DFT results

## CaSnGeO5 [P-1]
r²SCAN results
volume of the unit cell: 204.3 Å³
number of atoms in the cell: 16
volume per atom: 12.77 Å³

## Ta5Mn3 [P4/mmm]
revTPSS results
volume of the unit cell: 119.2 Å³
number of formula units Z: 1

## ZrH2S [R3m]
r²SCAN results
volume of the unit cell (hexagonal axes, 12 atoms): 136.1 Å³

## Ti2FePdSb2 [I-42d]
PET-OMAD-S (machine-learned potential) results
volume of the unit cell (Z = 4): 428.2 Å³

## Na3Sn2ClF6 [R-3c]
AM05 results
volume of the unit cell (hexagonal axes, 72 atoms): 1295 Å³

## Ga(NH3)(NH2)F2 [Pc]
r2SCAN+rVV10 results
volume of the unit cell: 150.0 Å³
number of formula units Z: 2

## Ru2Pt [R32]
vdW-DF-C09 results
volume of the unit cell (hexagonal axes): 251.5 Å³
number of atoms in the cell: 18
volume per atom: 13.97 Å³

## InGaZnO4 [R3m]
LDA results
volume of the unit cell (hexagonal axes): 240.3 Å³
number of formula units Z: 3